| Crystal | Space group | System | Functional | Remark | Result |
|---|---|---|---|---|---|
| orthorhombic Ba2HfOS3 | Immm | - | PBEsol | - | bulk modulus 77 GPa |
| tetragonal Ca2ScRh4Sb3 | P-4m2 | - | r2SCAN | - | electrons per atom (filled shells, Sc 3d) 1.8; band centre from the Fermi level (filled shells, Sc 3d) -2.34 eV; electrons per atom (filled shells, Rh 4d) 8.6; band centre from the Fermi level (filled shells, Rh 4d) -2.58 eV; electrons per atom (filled shells, Sb 5s) 1.6; band centre from the Fermi level (filled shells, Sb 5s) -10.33 eV |
| cubic Mg3ZnN | Pm-3m | - | r2SCAN | - | formation energy -0.38 eV/atom |
| La6PtAg5 | Cmmm | (100) surface, ending in La6PtAg5 over La6PtAg5 | r2SCAN | - | outer atoms move out from slab middle (Pt) -0.37 Å |
| orthorhombic Ca2BiMnTe4 | Imma | - | r2SCAN | the magnetic order is undecided | net magnetic moment 0.00 μB/atom |
| orthorhombic FePt2Cu | Pmmm | - | r2SCAN | - | mean interband ε2 from 800 to 2500 nm 23 |
| tetragonal Mn4SnTe2 | I4/mmm | - | r2SCAN+rVV10 | - | volume 25.7 Å³/atom |
| LiCoP2O7 | P1 | - | r2SCAN+U | - | distance to the next valence band of its spin 0.07 eV |
| Ag2ZrTeO6 | R-3 | - | r2SCAN | - | strongest infrared line 643 cm-1; strongest infrared line's intensity 2858 km/mol; total infrared intensity 10729 km/mol; highest polar longitudinal frequency 773 cm-1 |
| cubic Sr4SiP4 | P-43n | - | r2SCAN+rVV10 | - | distance to the next valence band 0.00 eV |
| triclinic C26H36N2O12Zn3 | P-1 | - | r2SCAN+rVV10 | - | mean Bader charge (N) -1.36 e; mean Bader charge (H) 0.06 e; mean Bader charge (Zn) 1.38 e; mean Bader charge (C) 0.45 e; mean Bader charge (O) -1.27 e |
| Nb | P63/mmc | - | r2SCAN | - | states at the Fermi level 0.65 per eV per atom |
| monoclinic K2In3GaBr6 | C2/m | - | r2SCAN+rVV10 | - | formation energy -1.06 eV/atom |
| monoclinic VNi | P2_1/m | uniaxial [010] strain of +1.6% | LDA | - | volume 11.2 Å³/atom |
| monoclinic BiTe2 | C2/m | p-type carriers | r2SCAN with spin–orbit coupling | The undoped crystal's own electrons and holes change the coefficient by 10 μV/K or more up to 10¹⁹ per cm³ at 300 K, up to 10¹⁹ at 600 K and up to 10²⁰ at 900 K, and the second set's often at heavier doping and lower temperature too. Those values hang on the gap, and on giving electrons and holes the same relaxation time. r2SCAN usually makes a gap too narrow. HSE06 gives these bands a gap of 0.15 eV | Seebeck coefficient at 300 K (doping 1e+18 per cm³) 64 μV/K; Seebeck coefficient at 300 K (doping 1e+19 per cm³) 171 μV/K; Seebeck coefficient at 300 K (doping 1e+20 per cm³) 97 μV/K; Seebeck coefficient at 300 K (doping 1e+21 per cm³) 41 μV/K |
| tetragonal YCoRhSi2 | I-4m2 | - | r2SCAN | - | resistivity times mean free path along worst axis 19.4 ×10⁻¹⁶ Ω m² |
| triclinic AlSiS3 | P-1 | - | r2SCAN with the gap of HSE06, with independent particles | - | highest principal long-wave refractive index 2.36; energy of the single oscillator that stands for its dispersion 6.9 eV |
| orthorhombic HgCdAsBr | Pmma | - | r2SCAN+rVV10 | - | formation energy -0.42 eV/atom |
| monoclinic K3Pa2UN6 | C2/m | - | r2SCAN | - | sizes of spin moments (with spin-orbit coupling, U) 0.83 μB |
| In5PAs2Sb2 | Imm2 | - | PET-OMat-S (machine-learned potential) | - | shear modulus (Hill average) 22.67 GPa; Young's modulus (Hill average) 58.08 GPa; Poisson's ratio (Hill average) 0.281; Vickers hardness (empirical estimate) 3.423 GPa; longitudinal speed of sound in a polycrystal 3.764 km/s; transverse speed of sound in a polycrystal 2.077 km/s |
| monoclinic InB3P3As | Cm | pressure: 6 GPa | LDA | - | density of states within about 0.2 eV of the Fermi level 0.063 states/eV per atom |
| tetragonal Cu2CdTiS4 | I-42m | - | DD-RSH-CAM+SOC | - | theoretical band gap 2.20 eV |
| Mo4Rh2Ir3 | C2/m | - | r2SCAN | - | theoretical band gap 0.00 eV |
| Cu7P12S9Br7 | P63mc | - | r2SCAN | - | formation energy -0.33 eV/atom |
| cubic CdTe (110)/cubic CdF2 (110) stack | - | - | r2SCAN+rVV10 | - | work of separation 0.575 J/m²; shortest distance across 2.19 Å; interface dipole 0.505 eV |
| monoclinic Na6HF5 | C2/m | - | r2SCAN | - | mean Bader basin volume (Na) 8.1 Å³; mean Bader basin volume (H) 15.7 Å³; mean Bader basin volume (F) 16.8 Å³ |
| monoclinic Cs3KCu2P2 | Pm | - | r2SCAN+rVV10 | - | field gradient Vzz (K) 0.62 ×10²¹ V/m²; field gradient's asymmetry (K) 0.26; quadrupole coupling size (K) 0.908 MHz; highest NQR line (K) 0.459 MHz; field gradient Vzz (Cu) -10.8 ×10²¹ V/m²; field gradient's asymmetry (Cu) 0.10 |
| orthorhombic Sr5O4Te | Cmcm | - | r2SCAN | - | density 4.78 g/cm³; energy above competing phases 91 meV/atom; cohesive energy 4.96 eV/atom |
| orthorhombic CsNaMnS3 | Cmcm | - | r2SCAN+rVV10 | - | site moments (Mn) 2.89 μB |
| orthorhombic KNa5P2 | Immm | - | r2SCAN+rVV10 | - | hole mass (along a) 0.41 m_e; hole mass (along b) 2.9 m_e; hole mass (along c) 44 m_e |
| Ca2LaRuC4 | C2/m | - | r2SCAN | - | reflectance (450 nm) 41 %; reflectance (550 nm) 40 %; reflectance (633 nm) 36 %; reflectance (650 nm) 35 % |
| orthorhombic EuPd | Cmcm | - | r2SCAN | - | theoretical band gap 0.00 eV |